Simulation summary

crystal, symmetry, functional, remark, result
AlCo5, P-62m, DFT (r2SCAN), -, total spin moment per formula unit 8.43 μB
F6LiV2, P312, r²SCAN+U, -, total magnetic moment 5.00 μB/formula unit
Co5Y, P6/mmm, DFT (PBE), -, magnetic moment 6.97 μB per formula unit
GePtZr, Pnma, HSEsol, -, net moment per formula unit 0.00 μB
MgO8Ta2Zr, C2/c, DFT (r2SCAN), -, magnetic moment 0.00 μB per formula unit
AgGeIO6, P312, DFT (r2SCAN), -, net moment m per formula unit 0.00 μB
FePS3, C2/m, LAK, in its own antiferromagnetic order, magnetic moment per formula unit 0.00 μB
Hg2InMg2, I4mm, DFT (PBE), -, total magnetic moment per formula unit 0.00 μB
Y4MgS2, Cmcm, DFT (PBEsol), -, net moment m per formula unit 0.00 μB
InSe, P3m1, r²SCAN+rVV10, -, net moment per formula unit 0.00 μB
FeB, Cmcm, DFT (LDA), -, magnetic moment 1.01 μB/formula unit
Ba4Cu, Cmce, vdW-DF3-opt2, -, net moment 0.00 μB/formula unit
AgF6Rb2Ti, Fm-3m, DFT (PBE), another spin order may be lower, net moment m per formula unit 0.99 μB
AcFeN5Th2, I4/mcm, DFT (r2SCAN), -, magnetic moment per formula unit 0.00 μB
CrO6PdTi, P42nm, DFT (r2SCAN), the magnetic order is undecided, total magnetic moment per formula unit 0.00 μB
AgCo2LiO4, P63/mmc, r²SCAN+U, -, total magnetic moment 0.00 μB/formula unit
CCaLa, R3m, DFT (r2SCAN), -, net magnetic moment 0.00 μB per formula unit
B4EuO7, Pmn21, DFT (r2SCAN), -, magnetic moment 7.00 μB per formula unit
Br2CdSb, P-3m1, r²SCAN+D4, -, magnetic moment 0.00 μB per formula unit
Cs2O12PbW3, R32, DFT (r2SCAN), -, total spin moment 0.00 μB/formula unit
Fe2PdS4, Fd-3m, r²SCAN+rVV10, -, net moment per formula unit 0.29 μB
NiO6Sc2Si, R-3, SCAN, another spin order may be lower, total magnetization 2.0 μB per formula unit
Be4Pd3Pt2, I4/mmm, DFT (r2SCAN), -, net moment 0.00 μB/formula unit
CuP2Ti5, C2, DFT (r2SCAN), the magnetic order is undecided, total magnetization 0.78 μB per formula unit
In3Ti4, P63/m, DFT (r2SCAN), -, total magnetization 0.00 μB per formula unit
S2W, P63/mmc, HSE06+D3, -, magnetic moment 0.00 μB per formula unit
Co2MoRh, Ama2, DFT (r2SCAN), -, magnetic moment 0.00 μB/formula unit
As2Ca3Cr2O5Sc2, I4/mmm, DFT (r2SCAN), -, total spin moment 0.00 μB/formula unit
AsBrCdHg, Pmc21, r²SCAN+rVV10, -, net magnetic moment 0.00 μB per formula unit
cubic perovskite BaFeO3, -, r²SCAN+U+rVV10, -, magnetic moment 4.0 μB per formula unit
NaBaPdH3, P63/mmc, DFT (r2SCAN), -, total spin moment per formula unit 0.00 μB
S4Se2V3, P-3m1, rVV10, another spin order may be lower, total magnetic moment 2.21 μB per formula unit